We ran strained cells' levels (r2SCAN, without spin-orbit coupling) on BiN9 (P-1, triclinic) and found that its hole deformation potential is 1.3 eV.
We ran strained cells' levels (r2SCAN, without spin-orbit coupling) on ordered Cd0.5Zn0.5Te (R3m, rhombohedral) (temperature: 600, bands: hse06, carriers: holes, doping: 19) and found that its hole deformation potential is 2.2 eV.